{"formula": "LiBiTi₂O₆", "sg": "R3, no. 146", "xc": "GGA-PBEsol", "conventional cell volume (hexagonal axes, Z = 3) [Å³]": 338.8}
{"formula": "TiS₂", "sg": "P-3m1, no. 164", "xc": "PBE+D2", "conventional cell volume [Å³]": 57.86, "number of atoms in the cell": 3}
{"formula": "Sb4Se3S3", "sg": "P2/m", "xc": "PBE+D3(BJ)", "conventional cell volume (10 atoms) [Å³]": 249.3}
{"formula": "NbV5", "sg": "P-3m1", "xc": "r²SCAN", "unit cell volume [Å³]": 84.62, "number of formula units Z": 1, "volume per atom [Å³]": 14.10}
{"formula": "Li₂AgAuPd₂O₄", "sg": "Pmm2, no. 25", "xc": "GGA-PBE", "unit cell volume [Å³]": 257.0, "number of atoms in the cell": 20, "volume per atom [Å³]": 12.85}
{"formula": "TiAlSb", "sg": "P4/nmm, no. 129", "xc": "HSE", "unit cell volume (6 atoms) [Å³]": 115.3, "volume per atom [Å³]": 19.22}
{"formula": "Pt₃Cd₃In₂", "sg": "Pmm2, no. 25", "xc": "GGA-PBEsol", "cell volume V (8 atoms) [Å³]": 143.7}
{"formula": "NaFeO₂", "sg": "C2/m, no. 12", "xc": "GGA-PBEsol", "cell volume V (8 atoms) [Å³]": 83.14, "volume per atom [Å³]": 10.39}